When Sc2Cu2Al2InSn (Cmmm) (+0.75% biaxial strain in the (100) plane) is calculated with DFT-r2SCAN, the cell parameter a is 8.184 Å, the lattice constant b is 8.383 Å, the unit cell dimension c is 4.183 Å, the D_calc is 5.839 g/cm³, the average distance from each atom to its closest neighbor is 2.898 Å and the shortest Sc–neighbor distance in the first coordination shell is 2.926 Å. We ran DFT-r2SCAN on Sn₄Pd₁₅Sb (P4/mmm) and found that its intraband plasma frequency is 2.33 eV, its rms band velocity at the Fermi level is 4.33 ×10⁵ m/s, its ρ_0 × λ is 41.1 ×10⁻¹⁶ Ω m², its lowest plasma frequency ω_p is 1.89 eV, its maximum plasma frequency is 2.52 eV and its ρ_0λ along the best axis is 35.2 ×10⁻¹⁶ Ω m².